DFT results

| Compound | Space group | observed | Method | Remark | Result |
|---|---|---|---|---|---|
| Mg2MnCr3S8 | R-3m | - | r2SCAN | - | energy above hull 26 meV/atom; cohesive energy 4.11 eV/atom; states at Fermi level 0.20 per eV per atom; unenhanced Sommerfeld coefficient 6.7 mJ/(mol K²); density 3.22 g/cm³ |
| intermetallic RhAl$_{5}$ | Pmma | - | r2SCAN | - | energy above hull 79 meV/atom; cohesive energy 4.29 eV/atom; states at Fermi level 0.23 per eV per atom; unenhanced Sommerfeld coefficient 3.24 mJ/(mol K²); density 4.01 g/cm³ |
| Zr3AlB4 | Pmmm | - | r2SCAN | - | energy above hull 73 meV/atom; cohesive energy 6.54 eV/atom; states at Fermi level 0.26 per eV per atom; unenhanced Sommerfeld coefficient 4.88 mJ/(mol K²); density 5.77 g/cm³ |
| intermetallic Mg$_{5}$AgIn$_{2}$Ga$_{2}$ | P4/mbm | - | r2SCAN | - | energy above hull 81 meV/atom; cohesive energy 2.28 eV/atom; states at Fermi level 0.33 per eV per atom; unenhanced Sommerfeld coefficient 7.8 mJ/(mol K²); density 4.65 g/cm³ |
| intermetallic Ba$_{3}$Pd$_{2}$ | R-3c | - | r2SCAN | - | energy above hull 41 meV/atom; cohesive energy 3.33 eV/atom; states at Fermi level 0.51 per eV per atom; unenhanced Sommerfeld coefficient 5.95 mJ/(mol K²); density 5.18 g/cm³ |
| intermetallic CaMgAu$_{6}$ | Pmm2 | - | r2SCAN | - | energy above hull 40 meV/atom; cohesive energy 3.52 eV/atom; states at Fermi level 0.28 per eV per atom; unenhanced Sommerfeld coefficient 5.36 mJ/(mol K²); density 13.97 g/cm³; formation energy with spin-orbit coupling -0.473 eV/atom |
| intermetallic La$_{2}$Fe$_{2}$In | P4/mbm | - | r2SCAN | - | energy above hull 250 meV/atom; cohesive energy 3.97 eV/atom; states at Fermi level 0.69 per eV per atom; unenhanced Sommerfeld coefficient 8.20 mJ/(mol K²); density 6.97 g/cm³ |
| intermetallic ScAuAl$_{2}$ | P4/mmm | - | r2SCAN | - | energy above hull 81 meV/atom; cohesive energy 4.25 eV/atom; states at Fermi level 0.34 per eV per atom; unenhanced Sommerfeld coefficient 3.16 mJ/(mol K²); density 7.14 g/cm³; formation energy with spin-orbit coupling -0.611 eV/atom |
| Mg2TiNbN4 | P2/m | - | r2SCAN | - | energy above hull 42 meV/atom; cohesive energy 5.61 eV/atom; states at Fermi level 0.25 per eV per atom; unenhanced Sommerfeld coefficient 4.72 mJ/(mol K²); density 5.04 g/cm³ |
| La2RuIr3Si4 | P-4m2 | - | r2SCAN | - | energy above hull 37 meV/atom; cohesive energy 6.48 eV/atom; states at Fermi level 0.49 per eV per atom; unenhanced Sommerfeld coefficient 11.6 mJ/(mol K²); density 10.07 g/cm³; formation energy with spin-orbit coupling -1.055 eV/atom |
| Nd3Te4 | I-43d | density = 7.41 g/cm³ (cubic, theoretical density) | r2SCAN+rVV10 | 4f levels left out | energy above hull 41 meV/atom; states at Fermi level 0.67 per eV per atom; unenhanced Sommerfeld coefficient 11.06 mJ/(mol K²); density 7.30 g/cm³; formation energy with spin-orbit coupling -1.684 eV/atom |
| Hg4CdSe5 | P3m1 | - | r2SCAN+rVV10 | - | energy above hull 25 meV/atom; cohesive energy 2.10 eV/atom; states at Fermi level 0.005 per eV per atom; unenhanced Sommerfeld coefficient 0.12 mJ/(mol K²); density 7.52 g/cm³; formation energy with spin-orbit coupling -0.333 eV/atom |
| cesium thallium fluoride Cs$_{2}$TlF$_{4}$ | I4/mmm | - | r2SCAN | - | energy above hull 73 meV/atom; cohesive energy 3.49 eV/atom; states at Fermi level 0.16 per eV per atom; unenhanced Sommerfeld coefficient 2.66 mJ/(mol K²); density 5.53 g/cm³; formation energy with spin-orbit coupling -2.477 eV/atom |
| strontium rhodium iridium germanide Sr$_{2}$Rh$_{3}$IrGe$_{4}$ | P-4m2 | - | r2SCAN | - | energy above hull 0.0 meV/atom; cohesive energy 5.08 eV/atom; states at Fermi level 0.25 per eV per atom; unenhanced Sommerfeld coefficient 6.0 mJ/(mol K²); density 8.42 g/cm³; formation energy with spin-orbit coupling -0.816 eV/atom |
| intermetallic Sc$_{2}$MgRh$_{4}$In | P4/mmm | - | r2SCAN | - | energy above hull 0.0 meV/atom; cohesive energy 5.13 eV/atom; states at Fermi level 0.30 per eV per atom; unenhanced Sommerfeld coefficient 5.68 mJ/(mol K²); density 8.32 g/cm³ |
| intermetallic Mo$_{5}$RhIr$_{4}$ | P4/mmm | - | r2SCAN | - | energy above hull 21 meV/atom; cohesive energy 6.50 eV/atom; states at Fermi level 0.46 per eV per atom; unenhanced Sommerfeld coefficient 10.8 mJ/(mol K²); density 15.27 g/cm³; formation energy with spin-orbit coupling -0.289 eV/atom |